Calculated properties

* tetragonal Ca2TiO4 (No. 139): r2SCAN shifted to the HSE06 gap ordinary index n_o at 589 nm (E ⊥ c) 2.11, refractive index at 589 nm for light polarized along c 2.15
* monoclinic Tl2ScF5 (No. 15): r2SCAN shifted to the HSE06 gap principal refractive index at 589 nm (axis nearly normal to the ab plane) 1.78, n(589 nm) at 6° from the a axis 1.80, refractive index at 589 nm for light polarized along b 1.83